Calculated properties

Crystal & Space group & Case & Functional & Remark & Result \\
\hline
TiWO$_{4}$ & #65 & - & r²SCAN+rVV10 & - & modulus of elasticity in shear 120 GPa; elastic modulus (E) 312 GPa \\
Sr$_{2}$LaFe$_{3}$O$_{9}$ & #164 & - & HSE06 & - & calculated minimum vertical gap between the valence and conduction bands 0.67 eV \\
Cu$_{2}$InGaO$_{4}$ & #164 & mobile holes (h⁺) & r²SCAN + SOC & The undoped crystal's own electrons and holes change the coefficient by 10 μV/K or more up to 10¹⁸ per cm³ at 600 K and up to 10¹⁹ at 900 K, and the second set's often at heavier doping and lower temperature too. Those values, of which some even have their sign reversed, hang on the gap, and on giving electrons and holes the same relaxation time. r2SCAN usually makes a gap too narrow. HSE06 gives these bands a gap of 1.86 eV & maximum PF/τ at 300 K 52 ×10¹⁰ W/(m K² s); maximum PF/τ at 600 K 78 ×10¹⁰ W/(m K² s); maximum PF/τ at 900 K 90 ×10¹⁰ W/(m K² s) \\
ZnGa3 & P4/mmm & +1% uniaxial strain along [110] & AM05 & - & calculated energy band gap 0.00 eV \\
Ag$_{3}$BiTe$_{4}$ & #121 & - & PET-OMAD-S (machine-learned potential) & - & enthalpy of formation 0.05 eV atom⁻¹ \\
Ba$_{3}$Pb$_{2}$SnS$_{6}$ & #5 & - & PBEsol & - & calculated lowest direct band-gap energy E$_{dir}$ 1.741 eV \\
A15 V3Au & Pm-3n & (210) surface & r2SCAN & - & specific surface energy 2.27 J m⁻² \\
hexagonal Ru(0001) on rhombohedral NaHoS$_{2}$(0001) & - & - & r²SCAN+rVV10 & this method failed a lab check: work of separation & separation work 0.472 J m⁻² \\